Q: What does PBE0 give for La on Hf's site next to Zr on Hf's site in HfO2 (space group Pca21)?
A: The pair binding energy for La_{Hf}× + Zr_{Hf}× -> (La_{Hf}–Zr_{Hf})× (positive means attraction) is 0.01 eV and the pair binding energy for La_{Hf}′ + Zr_{Hf}× -> (La_{Hf}–Zr_{Hf})′ (positive means attraction) is 0.01 eV.